Calculated properties

When CdHg3Zn2Se6 (P1) is calculated with PBEsol (remark: doubtful: two programs disagree under PBEsol), the unit-cell volume is 316.3 Å³ and the number of atoms in the cell is 12.
We ran PBEsol on Hf4C3N (Pm-3m) and found that its unit-cell volume is 96.28 Å³, its number of formula units Z is 1 and its volume per atom is 12.03 Å³.